crystal, space group, case, functional, remark, result, expt.
Y(BH4)3 (yttrium borohydride), #226, point defect Li_i, r²SCAN with HSE06 band edges, -, zero-phonon line for hole capture in charge state 0 5.27 eV; relaxation energy for hole capture in charge state 0 0.35 eV; luminescence peak if a centre of charge 0 captures a hole radiatively 4.93 eV; PL band width W(300 K) for hole capture by the 0 state 0.45 eV, -
Rh3AgZn4, #123, -, r²SCAN, -, imaginary part of the interband dielectric function at 3 eV 11; imaginary part of the interband dielectric function at 5 eV 6.8, -
Rb6O2Se, P31m, -, r²SCAN with spin–orbit coupling, -, spin splitting ΔEVB 0.00 meV; spin splitting of the conduction band 0.00 meV, -
NiRuPt2, #47, -, r²SCAN, -, nickel 3d density of states at the Fermi energy per eV per nickel atom 1.33; ruthenium 4d density of states at the Fermi energy per eV per ruthenium atom 1.37; platinum 5d density of states at the Fermi energy per eV per platinum atom 0.73, -
Pd5GeSi, #123, -, r²SCAN, -, unscreened plasma energy of the conduction electrons 3.39 eV; position of the lowest plasmon resonance 15.93 eV; localised surface plasmon Q factor (−ε1/ε2) for 633 nm light 0.45; fraction of incident sunlight absorbed by an opaque specimen 35 %; visible light transmission (VLT) through a 10 nm film 21 %; hyperbolic bandwidth 0.00 eV, -
Zn2GeO4 (zinc germanate), #141, -, DD-PBE0, -, calculated largest energy gap near the Fermi level 3.761 eV; calculated E_LUMO − E_HOMO 3.761 eV, "Zn2GeO4 (willemite, R-3): band gap = 4.6 eV"
Sr2Mg12Ag7, #174, -, r²SCAN, -, mean Sr Bader volume 21.6 Å³; mean Mg Bader volume 9.0 Å³; mean Ag Bader volume 46.1 Å³, -
Mn3FeGe2, #38, "double counting: fixed, bands: pbesol, kelvin: 600", "PBEsol+DMFT at 600 K with a fixed double counting, paramagnetic", -, "Eg (DMFT, paramagnetic) 0.0 eV; long-time local moment from DMFT 3.28 μ_B; maximum instantaneous local moment along a single axis (DMFT) 3.49 μ_B", -
CuTa2Se5, #63, -, r²SCAN+rVV10, -, plasma frequency 2.67 eV; rms electron group velocity at EF 3.48 ×10⁵ m/s; figure of merit ρ0λ 30.3 ×10⁻¹⁶ Ω m²; lowest Drude plasma frequency 0.46 eV; plasma frequency along the direction where it is highest 4.37 eV; ρλ along the most favorable axis 13.2 ×10⁻¹⁶ Ω m², -
NaSe (sodium diselenide), #194, constrained to the NaS lattice, GGA-PBEsol, -, average DOS within approximately ±0.4 eV of the Fermi level 0.349 states/eV per atom, -
Na2Am(CO3)(PO4), P21/m, -, r²SCAN, -, magnetization 0.41 T, -
Ag2CuAsO4, #1, "point defect Ag_Cu, in the growth limit that most favours this defect", r²SCAN with HSE06 band edges, -, formation energy (EF = Eg/2) -0.07 eV, -
Pb3CdSSe3(010) surface, #8, film 8.4 angstroms in thickness, HISS, -, surface EA 3.07 eV, -
NaLi2Lu3Rh3Sb3, #44, -, SevenNet-0 (machine-learned potential), -, formation energy from the elements -0.67 eV per atom, -
Sc4AsTe3, Cmmm, -, PBEsol with spin–orbit coupling, -, bulk resistivity at room temperature 40.0 μΩ cm, -
Sr5In4Bi5, P4nc, -, r²SCAN+rVV10, -, strontium 4d density of states at the Fermi energy per eV per strontium atom 0.31; indium 5s density of states at the Fermi energy per eV per indium atom 0.082; indium 5p density of states at the Fermi energy per eV per indium atom 0.22; bismuth 6s density of states at the Fermi energy per eV per bismuth atom 0.014; bismuth 6p density of states at the Fermi energy per eV per bismuth atom 1.14, -
PbPtTiO6, #163, -, r²SCAN, -, me* 0.62 mₑ, -
Ba2PtSb2, #12, -, GGA-PBEsol, -, formation energy from the elements -0.95 eV per atom, -
MoPd4, #87, +3% biaxial strain parallel to (001), GGA-PBEsol, -, average DOS within approximately ±0.2 eV of the Fermi level 0.787 states/eV per atom; E(ε) − E(0) 18.57 meV atom⁻¹; mean in-plane stress σ∥ (positive = tensile) 6.422 GPa, -
Sn3S5Se, #157, -0.75% biaxial strain parallel to (0001), HSE06+D3(BJ), -, lowest zone-centre optic mode frequency (negative when imaginary) 67.75 cm⁻¹, -
V7Ni, #229, -, HSE, -, formation energy from the elements -0.03 eV per atom, -
BiGeSe2I(201) surface, #12, -, r²SCAN+D4, -, surface ionisation energy 5.36 eV, -
Co2Mn3O8, Pmn21, -, r²SCAN+U, -, "Λ50 (r2SCAN+U phonon BTE, 300 K) 80.3 nm; four-phonon scattering fraction for heat-carrying modes at 300 K from the Boltzmann transport equation with r2SCAN+U 3.8 %; enhancement of lattice thermal conductivity by isotopic purification at 300 K (r2SCAN+U) 0.3 %", -
BeSiP2, #122, point defect Si_i, r²SCAN with HSE06 band edges, further charges may be stable, zero-phonon line for hole capture in charge state 0 1.03 eV; relaxation energy for hole capture in charge state 0 0.66 eV, -